Computed values

Ba2 F6 Zn1 (P-3m1), uniaxially strained by +1.5% along [0001], zero transverse strain by DFT (r2SCAN) -> static dielectric constant ε_0 14.1
Al2 As2 Sr1 (R-3m) by r2SCAN and r2SCAN+rVV10 -> static dielectric constant ε_0 14.1
Hf1 La2 O5 (C2/c) by DFT (r2SCAN) -> static dielectric constant ε_0 23.8
Bi2 O6 Pd1 Zn1 (R3) by DFT (r2SCAN) -> static dielectric constant ε_0 36.3
C3 Ca7 F8 N6 (C2/m) by r2SCANh -> static dielectric constant ε_0 7.7
Sr3C3Te (P-6m2) by DFT (r2SCAN) -> static dielectric constant ε_0 15.5
ordered In0.6Al0.4P (I-4m2), (001) in-plane biaxial strain of +1% by DFT (r2SCAN) -> static dielectric constant ε_0 11.4
MgCdSn2P4 (I-4) by DFT (PBEsol) (remark: doubtful) -> static dielectric constant ε_0 13.5
Ga1 In1 O7 Zn4 (P63/mmc), under uniaxial strain of +1% in the [1-100] direction by DFT (PBEsol) (remark: doubtful) -> static dielectric constant ε_0 11.3
ordered ZrSe1.5S0.5 (Pmn21) by r2SCAN and r2SCAN+rVV10 -> static dielectric constant ε_0 35.2
Ag2SiTe3 (Cc) by r2SCAN and r2SCAN+rVV10 -> static dielectric constant ε_0 12.8
Mg1 Mn1 S4 Zr1 (Imma) by r2SCAN+U and PBEsol+U -> static dielectric constant ε_0 23.7
B1 N2 Na2 Rb1 (I4/mmm) by DFT (PBEsol) -> static dielectric constant ε_0 9.8
Nb1 O8 V3 (Cm) by r2SCAN+U and HSE06 -> static dielectric constant ε_0 15.5
LiBiF6 (R-3) by DFT (r2SCAN) -> static dielectric constant ε_0 5.8
Ba4 Hf3 O12 Sn1 (P4/mmm) by DFT (r2SCAN) -> static dielectric constant ε_0 30.5